- Zr3VP4 [P3m1]: HSE06 c$_{33}$ 282.9 GPa, c$_{44}$ 137.6 GPa, Poisson's ratio ν$_{H}$ in the Hill approximation 0.246, polycrystalline P-wave velocity 7.125 km/s, v$_{t}$ (polycrystal) 4.134 km/s, Debye temperature Θ$_{D}$ from the average sound velocity 530.3 K
- GeSi5C6 [P-4m2], on the lattice of SnSi5C6: r²SCAN c$_{33}$ 355.5 GPa, c$_{44}$ 225.1 GPa, Poisson's ratio ν$_{H}$ in the Hill approximation 0.114, polycrystalline P-wave velocity 10.90 km/s, v$_{t}$ (polycrystal) 7.198 km/s, Debye temperature Θ$_{D}$ from the average sound velocity 1049 K